Calculated properties

HSE06+SOC run on Ga₂InN₃ (space group Cmc2₁, No. 36), holes finished: Seebeck coefficient at 900 K (doping 1e+18 per cm³) = 758 μV/K, Seebeck coefficient at 900 K (doping 1e+19 per cm³) = 560 μV/K, Seebeck coefficient at 900 K (doping 1e+20 per cm³) = 363 μV/K, Seebeck coefficient at 900 K (doping 1e+21 per cm³) = 176 μV/K
r²SCAN run on InZr₄SiC₂ (space group P-6m2, No. 187) finished: unscreened plasma energy of free electrons = 3.67 eV, least unscreened plasma energy over polarisations = 2.72 eV, lowest plasmon = 16.43 eV, sunlight absorbed by an opaque piece = 47 %, daylight through a 10 nm film = 28 %, width of hyperbolic range = 0.00 eV
HSE06+SOC run on BeZn₃S₄ (space group I-42m, No. 121), holes finished: Seebeck coefficient at 300 K (doping 1e+18 per cm³) = 560 μV/K, Seebeck coefficient at 300 K (doping 1e+19 per cm³) = 366 μV/K, Seebeck coefficient at 300 K (doping 1e+20 per cm³) = 191 μV/K, Seebeck coefficient at 300 K (doping 1e+21 per cm³) = 69 μV/K
r2SCAN+rVV10 shifted to the HSE06 gap run on LuInBr6 (space group C2) finished: refractive index at long wavelengths = 1.95, electronic permittivity = 3.80, refractive index at 589 nm = 2.01, birefringence at long wavelengths = 0.033, birefringence at 589 nm = 0.042, Abbe number = 22
r2SCAN+rVV10 run on ZnCdTe₂ (space group P3m1, No. 156) finished: bulk modulus = 46 GPa
HSE06 run on (010) Si₃Ge₂Sn surface (space group Cm, No. 8), H-passivated thin film, t = 4.0 Å finished: theoretical band gap = 2.61 eV
LDA run on Cd₄MgSe₅ (space group R3m, No. 160), +1.2% (0001) biaxial strain (remark: doubtful: the cell isn't fully relaxed) finished: theoretical smallest direct gap = 0.581 eV
r²SCAN run on PbW₃ (space group Pm-3n, No. 223), +1% (111) biaxial strain finished: density of states within about 0.2 eV of the Fermi level = 0.576 states/eV per atom, energy relative to the unstrained cell = 3.108 meV/atom, mean in-plane stress, positive in tension = 2.775 GPa
r²SCAN run on LaPtAl11 (space group C2/m) finished: states at Fermi level with spin-orbit coupling = 0.41 per eV per atom, cohesive energy with spin-orbit coupling = 4.06 eV/atom
r²SCAN run on In₆CdK (space group P4/mmm, No. 123) finished: resistivity times mean free path along worst axis = 55.0 ×10⁻¹⁶ Ω m²
r²SCAN run on WScC₂ (space group I4₁/amd, No. 141) finished: density = 9.58 g/cm³, cohesive energy = 7.24 eV/atom, states at Fermi level = 0.227 per eV per atom
r²SCAN run on Ag2InGaS4 (space group I-4), at 300 K finished: frequency below which heat is carried in 100 nm grains (50%) = 33 cm-1, frequency below which heat is carried in 100 nm grains (90%) = 99 cm-1